Ga4Au3PdLa2 (#115) by r2SCAN → ΔE_hull 1 meV/atom, E_coh 4.15 eV per atom, electronic DOS g(EF) 0.49 per eV per atom, bare linear specific-heat coefficient γb 11.5 mJ/(mol K²), density 10.15 g/cm³, ΔHf (incl. SOC) -0.813 eV per atom
HfMnSe4 (#10) by r²SCAN+rVV10 → ΔE_hull 55 meV/atom, E_coh 4.55 eV per atom, electronic DOS g(EF) 0.04 per eV per atom, bare linear specific-heat coefficient γb 0.60 mJ/(mol K²), density 6.54 g/cm³, ΔHf (incl. SOC) -1.060 eV per atom
InRh3Mn2 (#65) by r2SCAN → ΔE_hull 17 meV/atom, E_coh 4.67 eV per atom, electronic DOS g(EF) 0.42 per eV per atom, bare linear specific-heat coefficient γb 5.94 mJ/(mol K²), density 9.91 g/cm³
Al4NiCoSc2 (#38) by r2SCAN → ΔE_hull 12 meV/atom, E_coh 4.57 eV per atom, electronic DOS g(EF) 0.59 per eV per atom, bare linear specific-heat coefficient γb 11.04 mJ/(mol K²), density 4.16 g/cm³
La2Pt3AlSn4 (P-4m2) by r2SCAN → ΔE_hull 103 meV/atom, E_coh 5.04 eV per atom, electronic DOS g(EF) 0.35 per eV per atom, bare linear specific-heat coefficient γb 8.3 mJ/(mol K²), density 9.92 g/cm³, ΔHf (incl. SOC) -0.870 eV per atom
Cd4Ca5Sr (#123) by r2SCAN → ΔE_hull 14 meV/atom, E_coh 1.94 eV per atom, electronic DOS g(EF) 0.74 per eV per atom, bare linear specific-heat coefficient γb 17.4 mJ/(mol K²), density 3.84 g/cm³
In2RhGd (#63) by r2SCAN → ΔE_hull 0.0 meV/atom, E_coh 4.27 eV per atom, electronic DOS g(EF) 0.49 per eV per atom, bare linear specific-heat coefficient γb 4.60 mJ/(mol K²), density 9.30 g/cm³
CuHf4C3 (#194) by r2SCAN → ΔE_hull 86 meV/atom, E_coh 7.33 eV per atom, electronic DOS g(EF) 0.39 per eV per atom, bare linear specific-heat coefficient γb 7.36 mJ/(mol K²), density 12.13 g/cm³, ΔHf (incl. SOC) -0.806 eV per atom
Ag2EuBaP2 (#164) by r2SCAN → ΔE_hull 1 meV/atom, E_coh 3.68 eV per atom, electronic DOS g(EF) 0.11 per eV per atom, bare linear specific-heat coefficient γb 1.50 mJ/(mol K²), density 6.52 g/cm³
Sn6Au5 (#12) by r2SCAN → ΔE_hull 76 meV/atom, E_coh 3.38 eV per atom, electronic DOS g(EF) 0.41 per eV per atom, bare linear specific-heat coefficient γb 10.7 mJ/(mol K²), density 10.23 g/cm³, ΔHf (incl. SOC) -0.052 eV per atom
Y4Ir2Au (R-3m) by r2SCAN → ΔE_hull 34 meV/atom, E_coh 5.72 eV per atom, electronic DOS g(EF) 0.52 per eV per atom, bare linear specific-heat coefficient γb 8.61 mJ/(mol K²), density 9.55 g/cm³, ΔHf (incl. SOC) -0.842 eV per atom
Cu3Ti2Si (#194) by r2SCAN → ΔE_hull 11 meV/atom, E_coh 4.66 eV per atom, electronic DOS g(EF) 0.42 per eV per atom, bare linear specific-heat coefficient γb 5.94 mJ/(mol K²), density 6.56 g/cm³